InGaSb$_2$(001) [zincblende (100)] covered by Al(100)
functional: r2SCAN+rVV10
remark: this method failed a lab check: work of separation
interfacial work of separation: 0.909 J/m²

Ca$_2$BiTaO$_6$ in P2$_1$/m
functional: r²SCAN
hull distance: 108 meV atom⁻¹
cohesive energy E$_c$: 5.86 eV per atom
crystal density: 6.90 g/cm³
formation enthalpy with spin-orbit coupling: -2.669 eV per atom